Computed values

Formula & Space group & Theory & Result \\
\hline
Ca3SiSe5 & P21 & r²SCAN & unit cell volume 2066 Å³; number of atoms in the cell 72; volume per atom 28.69 Å³ \\
HgZnSSe & P3m1 & PET-OMat-S (machine-learned potential) & unit cell volume 202.1 Å³; number of formula units Z 2 \\